Computed values

monoclinic (CH3NH3)2NaRuCl6 [C2/m, no. 12]; r2SCAN+rVV10 shifted to the HSE06 gap; calculated absorption onset relative to the band gap: 0.12 eV; optical absorption edge at 10 μm⁻¹ (direct transitions only): 4.69 eV; direct absorption coefficient at 589 nm: 0.00 per μm; photovoltaic efficiency limit of a 0.5 μm film from direct optical transitions: 6.1 %
BeO(10-10) [P6_3mc]/YAlO3(110) [Pnma] stack; r2SCAN+rVV10 with HSE06 band edges; valence band step from YAlO3 to BeO: 0.77 eV; conduction band step from YAlO3 to BeO: 3.01 eV